Simulation summary

| Compound | Space group | System | lab value | Method | Remark | Result |
|---|---|---|---|---|---|---|
| Gd1 In2 Ni9 | P4/mbm, #127 | - | - | r2SCAN meta-GGA | - | 11 component of the elastic stiffness tensor in Voigt notation 260 GPa; 12 component of the elastic stiffness tensor in Voigt notation 108 GPa; 13 component of the elastic stiffness tensor in Voigt notation 108 GPa; 33 component of the elastic stiffness tensor in Voigt notation 229 GPa; 44 component of the elastic stiffness tensor in Voigt notation 59.6 GPa; 66 component of the elastic stiffness tensor in Voigt notation 87.1 GPa |
| rock-salt zirconium nitride | - | treated as non-magnetic | ZrN (Fm-3m): formation enthalpy = -87 kcal/mol (298 K) | r2SCAN meta-GGA | - | formation enthalpy -1.94 eV per atom |
| Cd2 In1 O6 Sb1 | R3, #146 | - | - | DFT-LDA | - | volume 12.3 Å^3/atom |
| CaIn15Sn4 | P4/mmm | - | - | r2SCAN meta-GGA | - | volume 26.6 Å^3/atom |
| Sr2MnAlO6 | Fm-3m | - | - | HSE06 hybrid DFT | - | calculated band-gap energy 0.00 eV |
| potassium diuranate (K₂U₂O₇) | P2₁/c, #14 | - | - | r2SCAN meta-GGA | - | average Bader charge of K 0.88 e; average Bader charge of U 3.00 e; average Bader charge of O -1.11 e |
| a-B₀.₅₁H₀.₂₈N₀.₂₁ (2.017 g/cc) | - | - | - | r2SCAN+rVV10 | a learned potential made the glass | Cahill-Watson-Pohl minimum thermal conductivity at T = 300 K 1.9 W/(m K); Cahill–Pohl κ_min(T → ∞) 3.3 W/(m K); longitudinal acoustic velocity 10.1 km/s; S-wave velocity 5.85 km/s |
| In1 Ni1 O6 Sr3 | P2₁/c, #14 | - | - | r2SCAN+U | - | magnetization 0.078 T |
| Ag1 F6 Mg1 Y1 | P4₂nm, #102 | - | - | r2SCAN meta-GGA | - | closest Mg–F contact distance 1.98 Å; closest Y–F contact distance 2.17 Å; closest Ag–F contact distance 2.36 Å |
| LaSn₃ (110)/NdHg (110) stack | - | - | - | r2SCAN+rVV10 | - | work of interfacial separation 1.76 J/m2; closest atomic contact across the interface 3.03 Å; contact potential V_c 0.797 eV |
| Ge8 Pd21 | I4₁/a, #88 | at T = 300 K | - | r2SCAN meta-GGA | metallic, and in good metals electrons carry most of the heat; the lattice part leaves out scattering by electrons, so may be too high | κ_L,a 0.85 W/(m K); lattice thermal conductivity along the b axis 0.85 W/(m K); lattice thermal conductivity along the c axis 0.80 W/(m K) |
| YPtSb | F-43m | N on Sb's site, in the growth that favours it most | - | r2SCAN with HSE06 band edges | - | formation energy with the Fermi level at midgap 4.11 eV |
| HfCo3Al2 | P-3m1 | - | - | r2SCAN meta-GGA | - | ω_p 3.06 eV; root-mean-square Fermi velocity 4.20 ×10⁵ m/s; resistivity–mean free path product (ρλ) 23.7 ×10⁻¹⁶ Ω m²; smallest principal plasma frequency 2.85 eV; ω_p,max 3.16 eV; figure of merit ρλ along the optimal transport axis 22.7 ×10⁻¹⁶ Ω m² |
| Cl8 In2 Mg3 | C2/m, #12 | - | - | r2SCAN+rVV10 shifted to the HSE06 gap | - | n_c(589 nm) 1.85; index of refraction along b at a wavelength of 589 nm 1.86; refractive index along a* (λ = 589 nm) 1.89 |
| Ga1 Mg1 O4 Rh1 | Imma, #74 | at T = 600 K | - | r2SCAN meta-GGA | - | intragrain lattice thermal conductivity along a for a grain size of 100 nm 12 W/(m K); lattice thermal conductivity along the b axis within a single 100 nm grain 14 W/(m K); intragrain lattice thermal conductivity along c for a grain size of 100 nm 9.2 W/(m K) |
| Mo1 Pd3 | I4/mmm, #139 | - | - | PET-OMat-S (machine-learned potential) | - | bulk modulus B 207 GPa |
| H2 Sn1 Sr3 | Cmcm, #63 | - | - | r2SCAN+rVV10 shifted to the HSE06 gap | - | calculated absorption onset energy minus bandgap 0.36 eV; direct optical absorption onset E_onset at 10 μm⁻¹ 1.50 eV; absorption coefficient at 589 nm from direct transitions 57 per μm; ideal solar cell efficiency η (thickness L = 0.5 μm, direct absorption) 13.3 % |
| Ba1 Nb1 S3 | P6₃/mmc, #194 | - | - | r2SCAN meta-GGA | metallic, and in good metals electrons carry most of the heat | Pugh's ratio B/G 4.09; longitudinal speed of sound 3.92 km/s; transverse wave speed c_T 1.69 km/s; v_m 1.90 km/s; Debye temp. 197 K; minimal lattice thermal conductivity (k_min) 0.49 W/(m K) |
| Mg1 O8 Zn7 | Cm, #8 | magnesium self-interstitial (Mgᵢ) | - | r2SCAN with HSE06 band edges | further charges may be stable | trap level E_t − E_v (2+/+) 2.64 eV; trap depth E_c − E_t (2+/+) 0.18 eV; trap level E_t − E_v (+/0) 2.77 eV; trap depth E_c − E_t (+/0) 0.04 eV |
| La1 Ni5 Zn7 | Imm2, #44 | - | - | r2SCAN meta-GGA | - | spectral width of the indefinite-permittivity range 0.00 eV; average imaginary part of the interband relative permittivity (800–2500 nm) 48 |
| F7 Pb1 V1 | P1̄, #2 | - | - | r2SCAN+rVV10 | - | volume 12.7 Å^3/atom |
| lanthanum oxysulfate (La₂O₂(SO₄)) | C2/c, #15 | - | - | optB88-vdW | - | formation enthalpy -2.93 eV per atom |
| As1 Ba6 Bi1 Sb2 | P2₁/c, #14 | - | - | r2SCAN+rVV10 | - | m*_h,b 2.7 mₑ; hole mass 5° off the a-axis 3.0 mₑ; effective hole mass along a direction tilted 5° from the normal to the a–b plane 5.5 mₑ |
| In1 Mg2 Mo1 O6 | R3, #146 | biaxial ε_∥ = +2%, (0001) plane | - | PBEsol+DMFT | - | largest paramagnetic-state d-shell local moment at long times 0.829 μB; instantaneous d-shell moment (maximum over sites) 1.635 μB |